orthorhombic CeAm2P3 in Immm was studied in r2SCAN+rVV10, where its magnetic moment per formula unit equals 13.00 μB.